Computed values

| crystal | symmetry | functional | remark | result | experiment |
|---|---|---|---|---|---|
| boron nitride | Fm-3m | r2SCAN | - | formation energy per atom 0.6 eV atom⁻¹ | BN (hexagonal, P63/mmc): formation enthalpy -60.2 kcal/mol (298 K, fluorine combustion calorimetry) |
| Ca2Bi2O5 | P-1 | r2SCAN shifted to the HSE06 gap | - | refractive index for 589 nm light polarised at an angle of 24° to the b-axis 2.14; n (λ = 589 nm, E at 32° to c) 2.19; refractive index n at 33° from [100] (λ = 589 nm) 2.23 | - |
| Ca2OsO6 | P4_2/mnm | r2SCAN | - | calculated band gap 1.2 eV | - |
| Nb2Tl5S4Br9 | Immm | DD-RSH-CAM+SOC | - | calculated max. energy gap near E_F 3.360 eV; calculated gap between the highest occupied and lowest unoccupied levels 3.360 eV | - |
| PbMg4Te2Se3 | Cm | PET-MAD-S 1.6 (machine-learned potential) | - | lowest optical phonon frequency at Γ (imaginary shown as negative) 31.70 cm⁻¹ | - |
| Y12Ni6Pb | Im-3 | r2SCAN | the magnetic order is undecided | largest atom-resolved magnetic moment 0.09 Bohr magnetons; μ_0M 0.05 T; unsigned degree of spin polarisation at E_F 15 % | - |
| Sr8Sn2Si | C2/m | r2SCAN | metallic, and in good metals electrons carry most of the heat | K/μ 1.71; longitudinal wave velocity 3.30 km/s; v_t 1.89 km/s; Debye sound velocity v_D 2.10 km/s; Debye temp. 184 K; amorphous limit of the lattice thermal conductivity 0.34 W m-1 K-1 | - |
| LiVSeS | P-3m1 | r2SCAN | - | net magnetic moment μ 0.0 μB/atom | - |